First-principles data

DFT (LDA) predicts that AlGa3O4 in C2 (remark: doubtful: it includes the strain energy of another functional's geometry) has a mixing enthalpy with respect to Immm GaO and Immm AlO of -24.99 meV/atom.